Calculated properties

When Sc3Sb2N2 (P-3m1) is calculated with DFT (r2SCAN), the unit-cell volume (7 atoms) is 130.3 Å³ and the volume per atom is 18.61 Å³. We ran DFT (r2SCAN) on PbPoS3 (Pnma) and found that its volume of the unit cell (Z = 4) is 534.2 Å³. When CaY2O4 (Fd-3m) is calculated with DFT-PBEsol, the cell volume V (56 atoms) is 868.6 Å³. When Ag3TaTe4 (P-43m) is calculated with r²SCAN+rVV10, the volume of the conventional unit cell (8 atoms) is 257.1 Å³. When MnZnF4 (Pnc2) is calculated with DFT (r2SCAN) (remark: not the ground state), the unit cell volume (12 atoms) is 144.7 Å³ and the volume per atom is 12.06 Å³. We ran optB88-vdW on ScTiRe4 (F-43m) and found that its unit-cell volume (Z = 4) is 404.2 Å³. When Zn3SnGe2Sb2Te2 (I-4m2) is calculated with r²SCAN+rVV10, the volume of the conventional unit cell is 566.2 Å³ and the number of atoms in the cell is 20. When FeCoIr4 (Cmc21) is calculated with DFT (r2SCAN), the unit cell volume (Z = 4) is 321.8 Å³. We ran DFT (r2SCAN) on Sr4NiCu3 (P-6m2) and found that its cell volume (8 atoms) is 245.0 Å³. When In3Ga5Al2As10 (Pm) is calculated with DFT-PBE, the conventional cell volume is 508.5 Å³ and the number of formula units Z is 1. We ran hybrid DFT (HSE06) on SrCaMg4O6 (C2) and found that its cell volume is 276.9 Å³, its number of formula units Z is 2 and its volume per atom is 11.54 Å³. We ran DFT (r2SCAN) on Mg2CdZnS4 (R3m) and found that its unit cell volume (hexagonal axes, 24 atoms) is 430.5 Å³. When Zr2MnNi2 (Immm) is calculated with DFT (r2SCAN), the cell volume is 161.4 Å³, the number of formula units Z is 2 and the volume per atom is 16.14 Å³. When Au2Ga (Fm-3m) is calculated with hybrid DFT (HSE06), the volume of the unit cell is 227.7 Å³, the number of formula units Z is 4 and the volume per atom is 18.97 Å³. When Ca3ScAlSb4 (P1) is calculated with DFT (r2SCAN), the unit-cell volume is 2116 Å³ and the number of formula units Z is 8. We ran DFT (r2SCAN) on Nb2CoSi3 (Cmmm) and found that its conventional cell volume is 167.7 Å³, its number of formula units Z is 2 and its volume per atom is 13.97 Å³. When NiRu3Si8 (Pm-3m) is calculated with MACE-MPA-0 (machine-learned potential), the cell volume V is 177.6 Å³ and the number of atoms in the cell is 12. When Be3Al2Si5C8 (P3m1) is calculated with DFT (LDA), the unit-cell volume (18 atoms) is 169.7 Å³. We ran DFT-PBE on ZrSe2 (Fm-3m) and found that its conventional cell volume is 286.8 Å³, its number of atoms in the cell is 12 and its volume per atom is 23.90 Å³. We ran DFT-PBEsol on Be12Ta (I4/mmm) and found that its unit cell volume is 224.2 Å³ and its number of formula units Z is 2. We ran revTPSS on zinc-blende beryllium telluride and found that its conventional cell volume (Z = 4) is 180.0 Å³. When C6H4BrN3O4 (P21/c) is calculated with r²SCAN+rVV10, the unit cell volume is 794.2 Å³, the number of atoms in the cell is 72 and the volume per atom is 11.03 Å³. We ran Stillinger-Weber (force field) on Hg2SeTe (P3m1) and found that its cell volume V is 123.3 Å³ and its number of formula units Z is 1. We ran r²SCAN+rVV10 on Ag3CuF6 (P-31c) and found that its unit cell volume is 277.8 Å³ and its number of atoms in the cell is 20.